According to r²SCAN+rVV10, platinum telluride (Pt2Te3) (R-3m, rhombohedral) has a total magnetic moment of 0.00 μB per formula unit.